DFT results

| compound | space group | system | method | κ$_L$ along a in a single 100 nm grain [W m⁻¹ K⁻¹] | single-grain lattice thermal conductivity κ$_l$ (b axis, 100 nm grain) [W m⁻¹ K⁻¹] | κ$_L$ along c in a single 100 nm grain [W m⁻¹ K⁻¹] |
|---|---|---|---|---|---|---|
| Ca$_3$Te$_2$S | P$\bar{3}$m1 | temp. 600 K | r2SCAN+rVV10 | 1.8 | 1.8 | 1.5 |